First-principles data

According to DFT-PBEsol, CaZn4O5 [C2/m] has an incompressibility of 157 GPa.
At the r2SCAN+rVV10 level, SrEu2SbBr3 [P4/mmm] shows a magnetization M of 2.00 μB/atom.
At the DFT (r2SCAN) level, Gd2YTaO7 [Cmcm] shows a critical temperature for antiferromagnetic order of 3.6 K, a molecular-field ordering temperature of 6.2 K, a Weiss temperature θ_W of -6.7 K, a magnon bandwidth of 0.45 meV, a maximum magnon velocity of 0.20 km s⁻¹ and a lowest magnon propagation speed of 0.10 km s⁻¹.
According to DFT (r2SCAN), LaSc4Zn5 [P4/mmm] has a L* value of 78, a CIELAB red-green coordinate a* of -2, a color parameter b* of -1 and a C* (CIELAB color) of 2.
According to r2SCAN+U, RaMnF4 [Cmc21] has an electron density-of-states effective mass of 0.47 m₀, an effective density of states in the conduction band at room temperature of 8.1e+18 cm^-3, a CB1–CB2 separation within the CBM spin channel of 1.52 eV, a m_dh* of 24 m₀, an effective density of states in the valence band at room temperature of 3e+21 cm^-3 and an E(VB) − E(VB−1) in the spin channel of the valence-band maximum of 0.00 eV.
At the DFT (r2SCAN) level, Nb3InSn [P21/m] shows a free-carrier plasma frequency of 3.73 eV, a root-mean-square Fermi velocity of 4.70 ×10⁵ m/s, a resistivity–mean free path product (ρλ) of 17.6 ×10⁻¹⁶ Ω m², a lowest Drude plasma frequency of 3.46 eV, a largest intraband plasma frequency of 4.13 eV and an electrical resistivity times electron mean free path (ρ·λ) for transport along the best axis of 14.3 ×10⁻¹⁶ Ω m².
According to DFT (r2SCAN), Y2CoNi3P4 [P-4m2] has a 4d orbital population per Y atom (occupied states) of 2.3, a centre of gravity of the occupied Y 4d states with respect to the Fermi energy of -3.66 eV, a 3d orbital population per Co atom (occupied states) of 7.9, a centre of gravity of the occupied Co 3d states with respect to the Fermi energy of -2.41 eV, a 3d orbital population per Ni atom (occupied states) of 8.8 and a centre of gravity of the occupied Ni 3d states with respect to the Fermi energy of -2.90 eV.
According to r2SCAN+U, CrSb3(PO4)6 [R3] has a C11 of 139 GPa, a C12 of 19.9 GPa, a C13 of 54.2 GPa, a C33 of 119 GPa, a C44 of 60.4 GPa and a C14 of -9.6 GPa.
According to hybrid DFT (HSE06), SrTaPt [P4/nmm] has an atomic volume of 25.7 Å³/atom.
At the r2SCAN+U level, ScCrTeO6 [P-31c] (T/K = 600) shows an intragrain lattice thermal conductivity along a for a grain size of 100 nm of 5.2 W/m-K, an intragrain lattice thermal conductivity along b for a grain size of 100 nm of 5.2 W/m-K and an intragrain lattice thermal conductivity along c for a grain size of 100 nm of 3.8 W/m-K.
According to MACE-MPA-0 (machine-learned potential), Cd2Al2O5 [R3m] has an incompressibility of 136 GPa.
At the hybrid DFT (HSE06) level, Al2S3 [R-3c] shows a calculated bandgap energy of 3.38 eV. In the lab, Al2S3 (α, P61) shows a band gap of 4.1 eV (300 K).
At the PBEsol+DMFT level, MnRhSb [F-43m] shows a calculated bandgap energy of 0.00 eV.
At the HISS level, a neutral native zirconium interstitial (Zr_i) in Zr4O [R-3] (supercell of 30 atoms) shows a N(E) within ~0.4 eV of E_F of 0.438 states/eV per atom.
According to DFT (r2SCAN), A-site-ordered perovskite Cu3Mn4ThO12 has a rigidity modulus of 99 GPa and an elastic modulus of 260 GPa.
According to revTPSS, Mg3ZnAl3Ge2 [P-62m] has a N(E) within ~0.2 eV of E_F of 0.264 states/eV per atom.